Computed values

revPBE gives tetragonal In5CoCe (P4/mmm, tetragonal) a formation enthalpy of -0.2 eV per atom.
r2SCAN predicts that keutschite (Cu2AgAsS4) has a formation enthalpy of -0.2 eV per atom.
MACE-MPA-0 (machine-learned potential) gives Ca4AgSnN2 (Amm2) a formation enthalpy of -0.7 eV per atom.
r2SCAN+rVV10 predicts that a disordered solid solution of Cd0.257Mg0.743Se (F-43m, cubic) has a formation enthalpy of -1.3 eV per atom.
r2SCAN predicts that trigonal YCa (P-3m1, trigonal) has a formation enthalpy of 0.0 eV per atom.
r2SCAN+rVV10 predicts that Ti2WO7 (P21) has a formation enthalpy of -2.9 eV per atom.
r2SCAN gives monoclinic UCd2O5 (C2/c, monoclinic) a formation enthalpy of -2.3 eV per atom.
MS-B86bl gives tetragonal NiRh2Ge (P4/mmm, tetragonal) (remark: doubtful: it includes the strain energy of another functional's geometry) a formation enthalpy of -0.3 eV per atom.
r2SCAN+rVV10 predicts that tetragonal GaFr2Cl5 (I4mm, tetragonal) has a formation enthalpy of -1.9 eV per atom.
r2SCAN+rVV10 predicts that rhombohedral NpAg3Br8 (R-3m, rhombohedral) has a formation enthalpy of -0.9 eV per atom.
PBEsol gives trigonal PbSr2Se3 (P-3m1, trigonal) a formation enthalpy of -1.6 eV per atom.
r2SCAN predicts that orthorhombic ZnK2Si4O10 (P212121, orthorhombic) has a formation enthalpy of -2.8 eV per atom.
r2SCAN gives monoclinic Ag2CsI3 (P21, monoclinic) a formation enthalpy of -0.8 eV per atom.
r2SCAN predicts that tetragonal Ru2Sc3 (P4/mmm, tetragonal) has a formation enthalpy of -0.5 eV per atom.
r2SCAN gives orthorhombic Al6Ni5Co (Cmmm, orthorhombic) a formation enthalpy of -0.7 eV per atom.
SevenNet-0 (machine-learned potential) predicts that monoclinic MgZnAsO4F (C2/c, monoclinic) has a formation enthalpy of -1.9 eV per atom.
r2SCAN predicts that Y3SiN (Cmcm) (remark: doubtful: it includes the strain energy of another functional's geometry) has a formation enthalpy of -1.1 eV per atom.
HSE06 gives monoclinic AuRhBa4 (C2/m, monoclinic) a formation enthalpy of -0.4 eV per atom.
r2SCAN+rVV10 predicts that orthorhombic Sn2GeS3 (Pnma, orthorhombic) has a formation enthalpy of -0.4 eV per atom.
OFR2 predicts that hexagonal AuV4C2S (P-6m2, hexagonal) (remark: doubtful: it includes the strain energy of another functional's geometry) has a formation enthalpy of -0.7 eV per atom.
MACE-MPA-0 (machine-learned potential) predicts that orthorhombic ZrYNO2 (I212121, orthorhombic) has a formation enthalpy of -2.8 eV per atom.
RPA@r2SCAN gives rhombohedral BiAsS3 (R3m, rhombohedral) a formation enthalpy of -0.3 eV per atom.
mBEEF gives rhombohedral Al2Mo3Ru3 (R32, rhombohedral) a formation enthalpy of -0.2 eV per atom.
r2SCAN+U gives orthorhombic Ti4CrLaBa4O15 (Cmmm, orthorhombic) a formation enthalpy of -3.4 eV per atom.
r2SCAN predicts that monoclinic RhCoZr2 (P21/m, monoclinic) has a formation enthalpy of -0.5 eV per atom.
r2SCAN predicts that orthorhombic Au3Ni2Y (Pca21, orthorhombic) has a formation enthalpy of -0.4 eV per atom.